| Compound | Symmetry | Theory | Result |
|---|---|---|---|
| La3AlBr3 | Pm-3m | r²SCAN+rVV10 | unit cell volume 231.9 Å³; number of formula units Z 1 |
| ordered ZrTe0.5Se1.5 | #8 | HSE06 | volume of the conventional unit cell (12 atoms) 270.4 Å³ |
| Y2C2S | #15 | r²SCAN | volume of the conventional unit cell (20 atoms) 344.8 Å³ |
| Hf3TaAl2C2 | #156 | r²SCAN | volume of the conventional unit cell 127.0 Å³; number of formula units Z 1 |
| NbCrN2 | #123 | MACE-MPA-0 (machine-learned potential) | unit-cell volume (Z = 1) 40.11 Å³ |
| HfRhCoAl | #99 | PBE | volume of the conventional unit cell 58.56 Å³; number of formula units Z 1 |
| Y3RuGe3 | C2/m | r²SCAN | unit cell volume 595.0 Å³; number of atoms in the cell 28 |
| Mn2SbTe | #122 | r²SCAN | cell volume V 496.2 Å³; number of formula units Z 4 |
| tin carbide | #160 | PBEsol | conventional cell volume (hexagonal axes) 669.2 Å³; number of formula units Z 21 |
| Hg4SSe2Te | #160 | AM05 | volume of the conventional unit cell (hexagonal axes) 714.9 Å³; number of formula units Z 3 |
| KTmS2 | #166 | r²SCAN | cell volume (hexagonal axes, Z = 3) 299.9 Å³ |
| Th2Pd2Se | #139 | PBE | unit cell volume (Z = 4) 469.6 Å³; volume per atom 23.48 Å³ |
| alpha-germanium monotelluride | - | PW91 | cell volume (hexagonal axes, Z = 3) 169.3 Å³ |
| Ta4O9 | #15 | HSE06 | volume of the conventional unit cell (52 atoms) 618.8 Å³ |
| Hf2Zr2As | #164 | r²SCAN+rVV10 | unit-cell volume (5 atoms) 110.1 Å³ |
| AlVW2O8 | #13 | r²SCAN+U | unit cell volume 249.8 Å³; number of atoms in the cell 24 |
| Sc4SnN3 | #156 | PBE | volume of the conventional unit cell (8 atoms) 114.1 Å³ |
| Zr2Y | R-3m | PET-MAD-S 1.6 (machine-learned potential) | conventional cell volume (hexagonal axes) 234.2 Å³; number of atoms in the cell 9 |
| Ti2FeRh | Fm-3m | WC | unit cell volume (Z = 4) 218.4 Å³ |
| LuCoP | P-6m2 | PBE | volume of the conventional unit cell 48.48 Å³; number of atoms in the cell 3 |
| PbMg3Se2Te2 | Amm2 | PET-MAD-S 1.6 (machine-learned potential) | conventional cell volume (16 atoms) 502.1 Å³; volume per atom 31.38 Å³ |
| In6IrO12 | #148 | r²SCAN | unit cell volume (hexagonal axes) 698.2 Å³; number of atoms in the cell 57 |
| A-type lanthana | - | PBEsol | unit-cell volume (5 atoms) 79.69 Å³ |
| Li2ZnCoF7 | #74 | PBE+U | unit cell volume 522.7 Å³; number of formula units Z 4 |
| AuNiSn | #189 | r²SCAN | conventional cell volume (9 atoms) 151.7 Å³ |
| LaCuSeTe | #166 | r²SCAN | unit cell volume (hexagonal axes, 24 atoms) 659.9 Å³ |
| CdZnSb2 | #29 | r²SCAN | volume of the unit cell 429.4 Å³; number of formula units Z 4 |
| AgAlSSe | #160 | PBE | unit cell volume (hexagonal axes, 12 atoms) 289.7 Å³ |
| HfZn3 | #194 | PBEsol | unit cell volume 122.9 Å³; number of formula units Z 2 |
| vanadium(V) oxyfluoride | #30 | PBE+D3(BJ) | conventional cell volume 275.8 Å³; number of atoms in the cell 20 |
| ordered ZnSe0.25Te0.75 | #25 | PET-MAD-S 1.6+D3(BJ) (machine-learned potential) | unit cell volume 211.8 Å³; number of atoms in the cell 8 |
| PdNi6Cu2In3 | #156 | PBEsol | unit cell volume (Z = 1) 158.2 Å³ |